Computed values

- C3 Mo1 Ti2 W1 (space group Cm): DFT (r2SCAN) unit cell volume 157.9 Å³, number of formula units Z 2
- B2 PdCu: PET-OMat-S (machine-learned potential) volume of the conventional unit cell (Z = 1) 27.24 Å³
- K2 Se1 Sn1 Te1 (space group P21/m): PET-OMat-S (machine-learned potential) volume of the conventional unit cell (10 atoms) 408.4 Å³
- As2 Ni1 Ru1 Sr1 (space group I-4m2): DFT (r2SCAN) unit cell volume (10 atoms) 192.6 Å³
- Cs1 Cu1 O1 (space group I4/mmm): hybrid DFT (HSE06) cell volume (Z = 8) 600.3 Å³
- Ge2 Mo2 Nb1 Si4 (space group Fmm2): PET-OMAD-S (machine-learned potential) volume of the conventional unit cell 509.6 Å³, number of atoms in the cell 36
- zinc-blende GaSb (space group F-43m): r2SCAN+rVV10 volume of the conventional unit cell 227.4 Å³, number of formula units Z 4
- Cd3SbBr3 (space group Pm-3m): DFT (LDA) conventional cell volume (Z = 1) 185.4 Å³, volume per atom 26.49 Å³
- Pt5 Ru1 Sc6 (space group Cmmm): DFT (r2SCAN) unit cell volume (24 atoms) 418.3 Å³, volume per atom 17.43 Å³
- C1 Ge6 Mn2 V8 (space group P-31m): DFT-PBE unit cell volume (17 atoms) 221.3 Å³, volume per atom 13.02 Å³
- Ni1 Si1 (space group Pmmn): PET-OMat-S (machine-learned potential) cell volume 46.27 Å³, number of atoms in the cell 4, volume per atom 11.57 Å³
- Cd4 S1 Se2 Te1 (space group I-42m): WC volume of the unit cell 465.6 Å³, number of formula units Z 2
- LaY2LuO6 (space group P3m1): WC cell volume V (10 atoms) 138.4 Å³
- Be31 O32 Zn1 (space group Fmm2): DFT (r2SCAN) unit-cell volume (256 atoms) 1856 Å³, volume per atom 7.250 Å³
- Mg2SnO4 (space group P4122): hybrid DFT (HSE06) volume of the unit cell 321.7 Å³, number of formula units Z 4
- Al6 Cu1 Ni2 Pt3 (space group Cmmm): PET-OMat-S (machine-learned potential) cell volume 328.6 Å³, number of formula units Z 2
- Ni3Au2AgBi2 (space group Amm2): DFT-PBEsol unit cell volume 274.0 Å³, number of formula units Z 2
- Co1 Ge1 H2 Th1 (space group P-6m2): r2SCAN+rVV10 cell volume V (Z = 1) 63.45 Å³
- Ca1 P4 Sr2 (space group Fdd2): DFT-PBEsol cell volume V (56 atoms) 1348 Å³, volume per atom 24.07 Å³
- Ba2 I1 K1 O6 (space group Fm-3m): BEEF-vdW unit cell volume 673.3 Å³, number of formula units Z 4
- B3NPAs (space group P3m1): SevenNet-l3i5 (machine-learned potential) volume of the unit cell 126.7 Å³, number of formula units Z 2
- Cu3 Te2 (space group R32): DFT-PBEsol volume of the unit cell (hexagonal axes) 285.5 Å³, number of formula units Z 3, volume per atom 19.04 Å³
- Al1 Eu3 F1 O4 (space group I4/mcm): PBE+U unit cell volume 524.9 Å³, number of atoms in the cell 36
- La2 O1 S2 (space group Cmc21): hybrid DFT (HSE06) conventional cell volume (Z = 4) 459.4 Å³, volume per atom 22.97 Å³